{"formula": "BaHgGa₂Cl₈", "sg": "R3̄, #148", "xc": "r2SCAN+rVV10 shifted to the HSE06 gap", "long-wavelength refractive index": 1.78, "ion-clamped dielectric constant": 3.17, "n at 589 nm": 1.82, "birefringence Δn at long wavelengths": 0.024, "589 nm birefringence": 0.027, "Abbe value": 30}